Calculated properties

Task: estimate the HSE result for δ-aluminum oxide hydroxide [#31].
Answer: net magnetisation per formula unit 0.00 μ_B

Q: What does r²SCAN give for ScGeNbO6 [#2]?
A: The total moment μ_tot is 0.00 μB per formula unit.

Task: estimate the GGA-PBEsol result for GaNb4C2 [#63].
Answer: magnetic moment 0.00 μB per formula unit

Task: estimate the r²SCAN result for InAg5Mg4 [#123].
Answer: net magnetisation per formula unit 0.00 μ_B

Task: estimate the r²SCAN+rVV10 result for C12H12Br2CuN2O3 [#2].
Answer: magnetic moment per formula unit 0.00 μB

Task: estimate the SOGGA11 result for MoVS3Se [#8].
Answer: net magnetic moment 0.49 μB/formula unit

Task: estimate the r²SCAN+U result for Fe2LaSrO6 [#12] (remark: the magnetic order is undecided).
Answer: magnetic moment per formula unit 4.0 μB

Task: estimate the r²SCAN+rVV10 result for RhCuK2Br6 [#225].
Answer: magnetic moment 0.00 μB/formula unit